## Y$_4$Ni$_3$Ag [Pmm2]
r2SCAN meta-GGA results
free-carrier plasma energy without interband screening: 3.95 eV
lowest unscreened intraband plasma energy over electric-field directions: 2.55 eV
lowest plasmon energy: 12.25 eV
−ε′/ε″ (633 nm): 0.15
α$_s$ (opaque sample): 39 %
daylight transmittance of a 10 nm film: 27 %

## Sr$_4$ScTi$_3$O$_{12}$ [Im$\bar{3}$m]
r2SCAN meta-GGA results
free-carrier plasma energy without interband screening: 1.64 eV
lowest plasmon energy: 0.84 eV
energy width of the transparent range above the plasmon: 2.51 eV
α$_s$ (opaque sample): 84 %
daylight transmittance of a 10 nm film: 95 %
absorptive part ε$_2$ of the interband dielectric function averaged from 800 to 2500 nm: 0.32

## Ti5GaAs2 [I4/mcm]
r2SCAN meta-GGA results
free-carrier plasma energy without interband screening: 2.51 eV
lowest unscreened intraband plasma energy over electric-field directions: 1.55 eV
lowest plasmon energy: 18.89 eV
−ε′/ε″ (633 nm): 0.01
α$_s$ (opaque sample): 45 %
daylight transmittance of a 10 nm film: 28 %

## SrZn3Ge2 [C2/m]
r2SCAN meta-GGA results
free-carrier plasma energy without interband screening: 2.94 eV
lowest unscreened intraband plasma energy over electric-field directions: 1.89 eV
lowest plasmon energy: 13.15 eV
α$_s$ (opaque sample): 44 %
daylight transmittance of a 10 nm film: 16 %
hyperbolic bandwidth: 0.00 eV

## TiCu3Au4 [Pmma]
r2SCAN meta-GGA results
free-carrier plasma energy without interband screening: 3.34 eV
lowest unscreened intraband plasma energy over electric-field directions: 2.99 eV
α$_s$ (opaque sample): 37 %
daylight transmittance of a 10 nm film: 18 %
hyperbolic bandwidth: 0.00 eV
absorptive part ε$_2$ of the interband dielectric function averaged from 800 to 2500 nm: 47

## FeCoIr$_2$Be$_2$Si$_2$ [P$\bar{4}$m2]
r2SCAN meta-GGA results
free-carrier plasma energy without interband screening: 5.13 eV
lowest unscreened intraband plasma energy over electric-field directions: 5.03 eV
lowest plasmon energy: 22.99 eV
α$_s$ (opaque sample): 48 %
daylight transmittance of a 10 nm film: 29 %
hyperbolic bandwidth: 0.00 eV

## Co$_4$Si$_5$ [P2$_1$/m]
r2SCAN meta-GGA results
free-carrier plasma energy without interband screening: 3.02 eV
lowest unscreened intraband plasma energy over electric-field directions: 1.56 eV
lowest plasmon energy: 21.18 eV
α$_s$ (opaque sample): 54 %
daylight transmittance of a 10 nm film: 25 %
hyperbolic bandwidth: 0.12 eV

## HfTiSnC [P6$_3$mc]
r2SCAN meta-GGA results
free-carrier plasma energy without interband screening: 4.86 eV
lowest unscreened intraband plasma energy over electric-field directions: 3.41 eV
lowest plasmon energy: 16.96 eV
α$_s$ (opaque sample): 47 %
daylight transmittance of a 10 nm film: 26 %
hyperbolic bandwidth: 0.00 eV

## La4SnAs2Se [P2/m]
r²SCAN+rVV10 results
free-carrier plasma energy without interband screening: 1.75 eV
lowest unscreened intraband plasma energy over electric-field directions: 1.40 eV
lowest plasmon energy: 12.22 eV
α$_s$ (opaque sample): 64 %
daylight transmittance of a 10 nm film: 46 %
hyperbolic bandwidth: 0.00 eV

## MnNiRh$_4$Ga$_2$ [P4/mmm]
r2SCAN meta-GGA results
free-carrier plasma energy without interband screening: 3.97 eV
lowest unscreened intraband plasma energy over electric-field directions: 3.86 eV
lowest plasmon energy: 16.73 eV
α$_s$ (opaque sample): 43 %
daylight transmittance of a 10 nm film: 19 %
hyperbolic bandwidth: 0.00 eV

## Ca2MgN [R-3m]
r2SCAN meta-GGA results
free-carrier plasma energy without interband screening: 4.68 eV
lowest unscreened intraband plasma energy over electric-field directions: 0.85 eV
lowest plasmon energy: 4.84 eV
energy width of the transparent range above the plasmon: 0.00 eV
α$_s$ (opaque sample): 38 %

## PtAl4Ge [P4/mmm]
r2SCAN meta-GGA results
free-carrier plasma energy without interband screening: 4.02 eV
lowest unscreened intraband plasma energy over electric-field directions: 3.96 eV
lowest plasmon energy: 16.87 eV
α$_s$ (opaque sample): 49 %
daylight transmittance of a 10 nm film: 23 %
hyperbolic bandwidth: 0.00 eV

## Sc$_8$P$_3$Te$_3$S [R$\bar{3}$m]
r2SCAN meta-GGA results
free-carrier plasma energy without interband screening: 2.35 eV
lowest unscreened intraband plasma energy over electric-field directions: 1.38 eV
lowest plasmon energy: 17.11 eV
α$_s$ (opaque sample): 58 %
daylight transmittance of a 10 nm film: 45 %
hyperbolic bandwidth: 0.00 eV

## Ta$_5$GaSi$_2$ [I4/mcm]
r2SCAN meta-GGA results
free-carrier plasma energy without interband screening: 2.78 eV
lowest unscreened intraband plasma energy over electric-field directions: 2.62 eV
lowest plasmon energy: 20.65 eV
α$_s$ (opaque sample): 44 %
daylight transmittance of a 10 nm film: 24 %
hyperbolic bandwidth: 0.00 eV

## RuZn$_3$ [I4/mmm]
r2SCAN meta-GGA results
free-carrier plasma energy without interband screening: 3.37 eV
lowest unscreened intraband plasma energy over electric-field directions: 3.03 eV
lowest plasmon energy: 15.49 eV
α$_s$ (opaque sample): 49 %
daylight transmittance of a 10 nm film: 26 %
hyperbolic bandwidth: 0.00 eV

## Ni$_5$Cu$_4$ [I4/mmm]
r2SCAN meta-GGA results
free-carrier plasma energy without interband screening: 5.81 eV
lowest unscreened intraband plasma energy over electric-field directions: 5.74 eV
−ε′/ε″ (633 nm): 0.67
α$_s$ (opaque sample): 30 %
daylight transmittance of a 10 nm film: 27 %
hyperbolic bandwidth: 0.00 eV